Calculated properties

formula, space group, case, method, remark, result
Al2SiTe, I-42d, "N incorporated on the Si sublattice, in the growth environment that most promotes this defect", r2SCAN+rVV10 with HSE06 band edges, further charges may be stable, formation energy ΔEf with the Fermi level at the center of the bandgap 2.35 eV
Ag4CuAl5, P-6m2, -, HSE06 hybrid DFT, -, electronic density of states near the Fermi level (within about 0.2 eV) 0.218 states/eV per atom
CdCrPuO6, P-31c, -, HSE06 hybrid DFT, -, theoretical minimum direct band gap 1.63 eV
Ca3MnN4, Pnma, -, r2SCAN meta-GGA, -, on-site magnetic moment m_Mn 0.83 μ_B